Calculated properties

- BiLa3K4O8 (No. 166): HSE theoretical band-gap energy (incl. SOC) 3.82 eV
- Pt2Rh3V (No. 65): r²SCAN theoretical band-gap energy (incl. SOC) 0.00 eV
- Bi3YO9 (No. 162): HSE theoretical band-gap energy (incl. SOC) 1.62 eV
- In6PtBa (No. 123): r²SCAN theoretical band-gap energy (incl. SOC) 0.00 eV
- Cu2CdSiSe3S (No. 31), configurationally random alloy: HSE theoretical band-gap energy (incl. SOC) 1.74 eV, theoretical bowing parameter b of the energy gap 0.02 eV
- Ba2SrIr3O12 (Cm): r²SCAN theoretical band-gap energy (incl. SOC) 0.00 eV
- WNbTa2B4 (No. 38): r²SCAN theoretical band-gap energy (incl. SOC) 0.00 eV
- AuPtSr2N (No. 123): r²SCAN theoretical band-gap energy (incl. SOC) 0.00 eV
- W0.881Mo0.119S2 (P63/mmc), random alloy: HSE theoretical band-gap energy (incl. SOC) 1.52 eV, lowest direct bandgap E_g^dir at the computed k-points 2.31 eV, theoretical bowing parameter b of the energy gap 0.04 eV
- AuTi6C4 (No. 63): r²SCAN theoretical band-gap energy (incl. SOC) 0.00 eV
- EuThV2O8 (I-4m2): r²SCAN theoretical band-gap energy (incl. SOC) 0.00 eV
- SnPdEu (No. 62): r²SCAN theoretical band-gap energy (incl. SOC) 0.00 eV
- Ra2Cu2CmNbO8 (No. 123): r²SCAN theoretical band-gap energy (incl. SOC) 0.00 eV
- Ta4V2Ge3C3 (C2/c): r²SCAN theoretical band-gap energy (incl. SOC) 0.00 eV
- AgGa0.367In0.633O2 (No. 166), configurationally random alloy: HSE theoretical band-gap energy (incl. SOC) 1.70 eV, lowest direct bandgap E_g^dir at the computed k-points 2.77 eV, theoretical bowing parameter b of the energy gap 0.28 eV
- BiYSe (No. 129): r²SCAN+rVV10 theoretical band-gap energy (incl. SOC) 0.00 eV
- ZrTa5C5 (C2/m): r²SCAN theoretical band-gap energy (incl. SOC) 0.00 eV
- InWTi6 (No. 166): r²SCAN theoretical band-gap energy (incl. SOC) 0.00 eV
- Cr2TlCl6 (No. 11): r²SCAN+U+rVV10 theoretical band-gap energy (incl. SOC) 0.00 eV
- RuPt3 (P4/nmm): r²SCAN theoretical band-gap energy (incl. SOC) 0.00 eV
- Ac2Sc2Si2C (I4/mmm): HSE theoretical band-gap energy (incl. SOC) 0.00 eV
- Au8PdCa3 (No. 160): r²SCAN theoretical band-gap energy (incl. SOC) 0.00 eV
- GaAu2Te3 (No. 9): HSE theoretical band-gap energy (incl. SOC) 0.00 eV
- HfMn (Fd-3m): r²SCAN theoretical band-gap energy (incl. SOC) 0.00 eV